DFT results

monoclinic magnesium metaborate (MgB2O4) [C2/c], compare: mixture by BEEF-vdW against the same mixture relaxed again → BEEF-vdW decomposition energy ΔEd (compound minus competing-phase mixture) 66 meV/atom